Calculations on holes in Ge5Te4Se [I4/mmm] with r2SCAN + SOC (remark: The undoped crystal's own electrons and holes change the coefficient by 10 μV/K or more up to 10¹⁸ per cm³ at 300 K, up to 10¹⁹ at 600 K and up to 10²⁰ at 900 K, and the second set's often at heavier doping and lower temperature too. Those values hang on the gap, and on giving electrons and holes the same relaxation time. r2SCAN usually makes a gap too narrow. HSE06 gives these bands a gap of 0.25 eV) yield a S at carrier concentration 1e+20 cm⁻³ and T = 300 K of 94 uV/K and a S at carrier concentration 1e+21 cm⁻³ and T = 300 K of 34 uV/K. With r2SCAN + SOC, we obtain for electrons in Ruddlesden–Popper antiperovskite Li7O2Br3 a S at carrier concentration 1e+18 cm⁻³ and T = 300 K of -396 uV/K, a S at carrier concentration 1e+19 cm⁻³ and T = 300 K of -206 uV/K, a S at carrier concentration 1e+20 cm⁻³ and T = 300 K of -66 uV/K and a S at carrier concentration 1e+21 cm⁻³ and T = 300 K of -49 uV/K. Calculations on electrons in Na2Si2O5 [P21/c] with r2SCAN + SOC yield a S at carrier concentration 1e+18 cm⁻³ and T = 300 K of -403 uV/K, a S at carrier concentration 1e+19 cm⁻³ and T = 300 K of -212 uV/K and a S at carrier concentration 1e+20 cm⁻³ and T = 300 K of -71 uV/K. With r2SCAN + SOC, we obtain for electrons in wurtzite AlAs [P63mc] a S at carrier concentration 1e+18 cm⁻³ and T = 300 K of -591 uV/K, a S at carrier concentration 1e+19 cm⁻³ and T = 300 K of -393 uV/K, a S at carrier concentration 1e+20 cm⁻³ and T = 300 K of -204 uV/K and a S at carrier concentration 1e+21 cm⁻³ and T = 300 K of -60 uV/K. Calculations on holes in SnSiP3 [Pnma] with r2SCAN + SOC (remark: The undoped crystal's own electrons and holes change the coefficient by 10 μV/K or more up to 10²¹ per cm³ at 300 K, up to 10²¹ at 600 K and up to 10²¹ at 900 K, and the second set's often at heavier doping and lower temperature too. Those values, of which some even have their sign reversed, hang on the overlap, and on giving electrons and holes the same relaxation time. r2SCAN can close a real gap. HSE06 gives these bands no gap) yield a S at carrier concentration 1e+18 cm⁻³ and T = 300 K of -1 uV/K, a S at carrier concentration 1e+19 cm⁻³ and T = 300 K of -1 uV/K, a S at carrier concentration 1e+20 cm⁻³ and T = 300 K of -1 uV/K and a S at carrier concentration 1e+21 cm⁻³ and T = 300 K of -2 uV/K. With r2SCAN + SOC, we obtain for holes in langasite-type La3Ga5SnO14 a S at carrier concentration 1e+18 cm⁻³ and T = 300 K of 732 uV/K, a S at carrier concentration 1e+19 cm⁻³ and T = 300 K of 534 uV/K, a S at carrier concentration 1e+20 cm⁻³ and T = 300 K of 338 uV/K and a S at carrier concentration 1e+21 cm⁻³ and T = 300 K of 157 uV/K. Calculations on electrons in Ga2SeS2 [Imm2] with r2SCAN + SOC yield a S at carrier concentration 1e+18 cm⁻³ and T = 300 K of -313 uV/K, a S at carrier concentration 1e+19 cm⁻³ and T = 300 K of -136 uV/K and a S at carrier concentration 1e+20 cm⁻³ and T = 300 K of -60 uV/K. With r2SCAN + SOC, we obtain for holes in AgSnSbS4 [Imma] (remark: The undoped crystal's own electrons and holes change the coefficient by 10 μV/K or more up to 10²⁰ per cm³ at 300 K, up to 10²⁰ at 600 K and up to 10²¹ at 900 K, and the second set's often at heavier doping and lower temperature too. Those values, of which some even have their sign reversed, hang on the gap, and on giving electrons and holes the same relaxation time. r2SCAN usually makes a gap too narrow. HSE06 gives these bands a gap of 0.43 eV) a S at carrier concentration 1e+18 cm⁻³ and T = 300 K of -46 uV/K, a S at carrier concentration 1e+19 cm⁻³ and T = 300 K of 46 uV/K, a S at carrier concentration 1e+20 cm⁻³ and T = 300 K of 230 uV/K and a S at carrier concentration 1e+21 cm⁻³ and T = 300 K of 94 uV/K. With HSE06 + SOC, we obtain for electrons in La6WO12 [R-3] (remark: The electrons are so heavy that they may hop rather than move in bands, which the calculation assumes) a S at carrier concentration 1e+18 cm⁻³ and T = 300 K of -754 uV/K, a S at carrier concentration 1e+19 cm⁻³ and T = 300 K of -555 uV/K, a S at carrier concentration 1e+20 cm⁻³ and T = 300 K of -356 uV/K and a S at carrier concentration 1e+21 cm⁻³ and T = 300 K of -148 uV/K. Calculations on holes in orthorhombic MgB12C2 with r2SCAN + SOC yield a S at carrier concentration 1e+18 cm⁻³ and T = 300 K of 528 uV/K, a S at carrier concentration 1e+19 cm⁻³ and T = 300 K of 330 uV/K, a S at carrier concentration 1e+20 cm⁻³ and T = 300 K of 144 uV/K and a S at carrier concentration 1e+21 cm⁻³ and T = 300 K of 94 uV/K. Calculations on electrons in Na2S5 [Pnma] with r2SCAN + SOC yield a S at carrier concentration 1e+18 cm⁻³ and T = 300 K of -652 uV/K, a S at carrier concentration 1e+19 cm⁻³ and T = 300 K of -455 uV/K, a S at carrier concentration 1e+20 cm⁻³ and T = 300 K of -262 uV/K and a S at carrier concentration 1e+21 cm⁻³ and T = 300 K of -101 uV/K. With r2SCAN + SOC, we obtain for electrons in ZnGa2S4 [P-42m] a S at carrier concentration 1e+18 cm⁻³ and T = 300 K of -310 uV/K, a S at carrier concentration 1e+19 cm⁻³ and T = 300 K of -134 uV/K and a S at carrier concentration 1e+20 cm⁻³ and T = 300 K of -54 uV/K. With r2SCAN + SOC, we obtain for electrons in La2ScInO6 [P21/c] a S at carrier concentration 1e+18 cm⁻³ and T = 300 K of -620 uV/K, a S at carrier concentration 1e+19 cm⁻³ and T = 300 K of -424 uV/K, a S at carrier concentration 1e+20 cm⁻³ and T = 300 K of -242 uV/K and a S at carrier concentration 1e+21 cm⁻³ and T = 300 K of -113 uV/K. Calculations on electrons in In2Te5(I) [Cc] with r2SCAN + SOC (remark: The undoped crystal's own electrons and holes change the coefficient by 10 μV/K or more up to 10¹⁸ per cm³ at 900 K, and the second set's often at heavier doping and lower temperature too. Those values hang on the gap, and on giving electrons and holes the same relaxation time. r2SCAN usually makes a gap too narrow. HSE06 gives these bands a gap of 1.22 eV) yield a S at carrier concentration 1e+18 cm⁻³ and T = 300 K of -418 uV/K, a S at carrier concentration 1e+19 cm⁻³ and T = 300 K of -229 uV/K and a S at carrier concentration 1e+20 cm⁻³ and T = 300 K of -93 uV/K. Calculations on holes in SiP2O7 [P63/m] with HSE06 + SOC yield a S at carrier concentration 1e+18 cm⁻³ and T = 300 K of 717 uV/K, a S at carrier concentration 1e+19 cm⁻³ and T = 300 K of 519 uV/K, a S at carrier concentration 1e+20 cm⁻³ and T = 300 K of 325 uV/K and a S at carrier concentration 1e+21 cm⁻³ and T = 300 K of 154 uV/K. With HSE06 + SOC, we obtain for holes in MgB2O4 [C2/c] a S at carrier concentration 1e+18 cm⁻³ and T = 300 K of 777 uV/K, a S at carrier concentration 1e+19 cm⁻³ and T = 300 K of 579 uV/K, a S at carrier concentration 1e+20 cm⁻³ and T = 300 K of 381 uV/K and a S at carrier concentration 1e+21 cm⁻³ and T = 300 K of 187 uV/K. With HSE06 + SOC, we obtain for electrons in Na2ZnGe2S6 [Cc] a S at carrier concentration 1e+18 cm⁻³ and T = 300 K of -519 uV/K, a S at carrier concentration 1e+19 cm⁻³ and T = 300 K of -322 uV/K, a S at carrier concentration 1e+20 cm⁻³ and T = 300 K of -143 uV/K and a S at carrier concentration 1e+21 cm⁻³ and T = 300 K of -20 uV/K. Calculations on holes in SmAsO4 [I41/a] with HSE06 yield a S at carrier concentration 1e+18 cm⁻³ and T = 300 K of 748 uV/K, a S at carrier concentration 1e+19 cm⁻³ and T = 300 K of 550 uV/K, a S at carrier concentration 1e+20 cm⁻³ and T = 300 K of 353 uV/K and a S at carrier concentration 1e+21 cm⁻³ and T = 300 K of 168 uV/K. Calculations on electrons in Ag2CdZn3Ga2S8 [P1] with HSE06 + SOC yield a S at carrier concentration 1e+18 cm⁻³ and T = 300 K of -286 uV/K, a S at carrier concentration 1e+19 cm⁻³ and T = 300 K of -116 uV/K and a S at carrier concentration 1e+20 cm⁻³ and T = 300 K of -30 uV/K. Calculations on electrons in KCaF3 [Pnma] with HSE06 + SOC yield a S at carrier concentration 1e+18 cm⁻³ and T = 300 K of -418 uV/K, a S at carrier concentration 1e+19 cm⁻³ and T = 300 K of -226 uV/K and a S at carrier concentration 1e+20 cm⁻³ and T = 300 K of -75 uV/K. Calculations on holes in Rb2PtF6 [P-3m1] with r2SCAN + SOC (remark: The holes are so heavy that they may hop rather than move in bands, which the calculation assumes) yield a S at carrier concentration 1e+18 cm⁻³ and T = 300 K of 842 uV/K, a S at carrier concentration 1e+19 cm⁻³ and T = 300 K of 643 uV/K, a S at carrier concentration 1e+20 cm⁻³ and T = 300 K of 444 uV/K and a S at carrier concentration 1e+21 cm⁻³ and T = 300 K of 241 uV/K. With HSE06 + SOC, we obtain for electrons in NaTaN2 [R-3m] a S at carrier concentration 1e+18 cm⁻³ and T = 300 K of -559 uV/K, a S at carrier concentration 1e+19 cm⁻³ and T = 300 K of -362 uV/K, a S at carrier concentration 1e+20 cm⁻³ and T = 300 K of -177 uV/K and a S at carrier concentration 1e+21 cm⁻³ and T = 300 K of -57 uV/K. With HSE06 + SOC, we obtain for holes in RbAl(SO4)2 [P-3m1] a S at carrier concentration 1e+18 cm⁻³ and T = 300 K of 795 uV/K, a S at carrier concentration 1e+19 cm⁻³ and T = 300 K of 597 uV/K, a S at carrier concentration 1e+20 cm⁻³ and T = 300 K of 398 uV/K and a S at carrier concentration 1e+21 cm⁻³ and T = 300 K of 201 uV/K. With HSE06 + SOC, we obtain for holes in La3Y13O24 [C2] a S at carrier concentration 1e+18 cm⁻³ and T = 300 K of 667 uV/K, a S at carrier concentration 1e+19 cm⁻³ and T = 300 K of 469 uV/K, a S at carrier concentration 1e+20 cm⁻³ and T = 300 K of 271 uV/K and a S at carrier concentration 1e+21 cm⁻³ and T = 300 K of 74 uV/K. With r2SCAN + SOC, we obtain for holes in Sr4MgRe2O12 [R-3m] a S at carrier concentration 1e+18 cm⁻³ and T = 300 K of 753 uV/K, a S at carrier concentration 1e+19 cm⁻³ and T = 300 K of 555 uV/K, a S at carrier concentration 1e+20 cm⁻³ and T = 300 K of 360 uV/K and a S at carrier concentration 1e+21 cm⁻³ and T = 300 K of 180 uV/K. Calculations on holes in SrO2 [C2/c] with r2SCAN + SOC yield a S at carrier concentration 1e+18 cm⁻³ and T = 300 K of 783 uV/K, a S at carrier concentration 1e+19 cm⁻³ and T = 300 K of 585 uV/K, a S at carrier concentration 1e+20 cm⁻³ and T = 300 K of 387 uV/K and a S at carrier concentration 1e+21 cm⁻³ and T = 300 K of 198 uV/K. With HSE06 + SOC, we obtain for electrons in CaB5O7F3 [Cmc21] a S at carrier concentration 1e+18 cm⁻³ and T = 300 K of -433 uV/K, a S at carrier concentration 1e+19 cm⁻³ and T = 300 K of -240 uV/K and a S at carrier concentration 1e+20 cm⁻³ and T = 300 K of -81 uV/K. Calculations on holes in Ba2ZnGe2O7 [P-421m] with r2SCAN + SOC yield a S at carrier concentration 1e+18 cm⁻³ and T = 300 K of 635 uV/K, a S at carrier concentration 1e+19 cm⁻³ and T = 300 K of 437 uV/K and a S at carrier concentration 1e+20 cm⁻³ and T = 300 K of 243 uV/K. Calculations on electrons in ZrSe3 [P21/m] with r2SCAN + SOC (remark: The undoped crystal's own electrons and holes change the coefficient by 10 μV/K or more up to 10¹⁸ per cm³ at 600 K and up to 10¹⁹ at 900 K, and the second set's often at heavier doping and lower temperature too. Those values hang on the gap, and on giving electrons and holes the same relaxation time. r2SCAN usually makes a gap too narrow. HSE06 gives these bands a gap of 0.93 eV) yield a S at carrier concentration 1e+18 cm⁻³ and T = 300 K of -568 uV/K, a S at carrier concentration 1e+19 cm⁻³ and T = 300 K of -371 uV/K, a S at carrier concentration 1e+20 cm⁻³ and T = 300 K of -184 uV/K and a S at carrier concentration 1e+21 cm⁻³ and T = 300 K of -45 uV/K. Calculations on holes in Li4SrP2 [R-3m] with r2SCAN + SOC yield a S at carrier concentration 1e+18 cm⁻³ and T = 300 K of 520 uV/K, a S at carrier concentration 1e+19 cm⁻³ and T = 300 K of 325 uV/K, a S at carrier concentration 1e+20 cm⁻³ and T = 300 K of 150 uV/K and a S at carrier concentration 1e+21 cm⁻³ and T = 300 K of 36 uV/K. Calculations on holes in KBePO4 [Pna21] with r2SCAN + SOC yield a S at carrier concentration 1e+18 cm⁻³ and T = 300 K of 671 uV/K, a S at carrier concentration 1e+19 cm⁻³ and T = 300 K of 473 uV/K, a S at carrier concentration 1e+20 cm⁻³ and T = 300 K of 278 uV/K and a S at carrier concentration 1e+21 cm⁻³ and T = 300 K of 108 uV/K. With r2SCAN + SOC, we obtain for electrons in Ba3Zr2TiO9 [P-3m1] a S at carrier concentration 1e+18 cm⁻³ and T = 300 K of -606 uV/K, a S at carrier concentration 1e+19 cm⁻³ and T = 300 K of -409 uV/K, a S at carrier concentration 1e+20 cm⁻³ and T = 300 K of -223 uV/K and a S at carrier concentration 1e+21 cm⁻³ and T = 300 K of -87 uV/K.